First-principles data

Calculations on Cd2Zn3S2Se3 [R3m] (+2% biaxial strain in the (11-20) plane, other dimensions held) with DFT-PBEsol yield a theoretical Eg^dir of 0.521 eV.

With DFT (r2SCAN), we obtain for a substitutional C impurity at the O site in bixbyite In₂O₃ [Ia3̄, #206] (remark: the host may rearrange around C_O(+4)) an E(4+/2+) - E_VBM of 1.45 eV.

With DFT (r2SCAN), we obtain for Y₂O₄ [C2/m, #12] an RMS atomic displacement (Y, a axis, 298 K) of 0.069 angstrom, an rms displacement u_rms of Y along [010] at T = 298 K of 0.063 angstrom, a r.m.s. amplitude of thermal vibration of Y along the c-axis at T = 298 K of 0.063 angstrom, an RMS atomic displacement (O, a axis, 298 K) of 0.077 angstrom, an rms displacement u_rms of O along [010] at T = 298 K of 0.078 angstrom and a r.m.s. amplitude of thermal vibration of O along the c-axis at T = 298 K of 0.078 angstrom.

With r²SCAN+rVV10 with HSE06 band edges, we obtain for NaTlO₂(101̄4) on Ge(110) a valence band offset ΔEv (positive if lower in the substrate) of -2.45 eV and a conduction band offset ΔEc (positive if lower in the substrate) of -1.30 eV.

Calculations on Zn₂Ni₅FeC₂ [I4/mmm, #139] with PET-OMat-S (machine-learned potential) yield an average volume per atom of 10.6 Å3/atom.

Calculations on Cu2Si [C2/m] with DFT (r2SCAN) yield a Cu 3d partial density of states at the Fermi level per eV per Cu atom of 0.10 and a Si 3p partial density of states at the Fermi level per eV per Si atom of 0.37.

With DFT (r2SCAN), we obtain for Zn₂AuPd₆ [P4₂/mnm, #136] a palladium 4d occupation number per atom of 9.5, a centroid of the occupied Pd 4d PDOS (EF = 0) of -2.47 eV, a gold 5d occupation number per atom of 9.7, a centroid of the occupied Au 5d PDOS (EF = 0) of -4.41 eV, a zinc 3d occupation number per atom of 10 and a centroid of the occupied Zn 3d PDOS (EF = 0) of -7.02 eV.

With DFT (r2SCAN), we obtain for Zn₂CuMg₈ [C2/m, #12] an enthalpy of formation of -0.03 eV/atom.

With DFT (r2SCAN), we obtain for Zn₂ScCa [P4/mmm, #123] a scandium 3d occupation number per atom of 2.2, a centroid of the occupied Sc 3d PDOS (EF = 0) of -1.29 eV, a zinc 3d occupation number per atom of 10 and a centroid of the occupied Zn 3d PDOS (EF = 0) of -7.22 eV.

Calculations on CoZnF₆ [P3̄1c, #163] with hybrid DFT (HSE06) yield a maximum absolute site-projected moment within Co spheres of 0.93 μ_B.

With DFT (r2SCAN), we obtain for LaGaOS2 [Pbcm] a mean on-site interatomic force constant (IFC) for La of 114 N/m, a mean on-site interatomic force constant (IFC) for Ga of 255 N/m, a mean on-site interatomic force constant (IFC) for O of 205 N/m and a mean on-site interatomic force constant (IFC) for S of 124 N/m.

Calculations on Rh₄MgY₂Ge₃ [P4̄m2, #115] with DFT (r2SCAN) yield an average volume per atom of 17.8 Å3/atom.